rMS-RPBEl run on iridium boride (IrB2) (Pmmn) finished: unit cell volume (Z = 2) = 57.15 Å³, volume per atom = 9.525 Å³
DFT-LDA run on ZnSnS3 (R-3) finished: unit cell volume (hexagonal axes) = 608.4 Å³, number of atoms in the cell = 30
r²SCAN run on strontium gold arsenide (SrAuAs) (P-6m2) finished: cell volume = 223.4 Å³, number of atoms in the cell = 9, volume per atom = 24.83 Å³
GGA-PBEsol run on Zn2ZrSiO6 (R3) finished: volume of the conventional unit cell (hexagonal axes) = 301.5 Å³, number of atoms in the cell = 30, volume per atom = 10.05 Å³
r²SCAN run on intermetallic YbCuBi (P63mc) finished: cell volume = 138.7 Å³, number of atoms in the cell = 6
mBEEF run on hafnium nitride (Hf3N4) (C2/m) finished: volume of the unit cell (14 atoms) = 180.0 Å³
r²SCAN run on intermetallic Rh2Co3 (R-3m) finished: conventional cell volume (hexagonal axes, 15 atoms) = 185.0 Å³
GGA-PBEsol run on Ni4N (Pm-3m) finished: unit cell volume = 49.75 Å³, number of formula units Z = 1
HSE run on ordered Sc0.25Ga0.75N (P3m1) finished: conventional cell volume = 92.64 Å³, number of atoms in the cell = 8
GGA-PBEsol run on zirconium niobium carbide (Zr2NbC) (P63/mmc) finished: unit cell volume (8 atoms) = 135.1 Å³
HSE run on Zr3As (Pm-3n) finished: conventional cell volume (Z = 2) = 161.1 Å³
r²SCAN run on TiCrRhGa (F-43m) finished: unit cell volume = 231.5 Å³, number of formula units Z = 4